Computed values

When SrSi2 (space group P4_332) is calculated with r2SCAN meta-GGA, the Sr RMS displacement per axis at 298 K is 0.107 Å and the Si RMS displacement per axis at 298 K is 0.092 Å.
When Y on Hf's site next to a vacancy of O in monoclinic HfO2 (space group P21/c) is calculated with r2SCAN meta-GGA, the minimum computed energy of the pair at 4.87 Å relative to the pair at its shortest separation (total charge +1) is 0.48 eV and the minimum computed energy of the pair at 4.98 Å relative to the pair at its shortest separation (total charge +1) is 0.46 eV.
We ran r2SCAN+rVV10 on CrSeS (space group R3m) and found that its E_form is -0.70 eV per atom.
We ran DFT (PBEsol) on K2PdS2 (space group Cmc2_1) and found that its ε_∞ (isotropic average) is 5.614 and its zero-frequency electronic refractive index (directional average) is 2.369.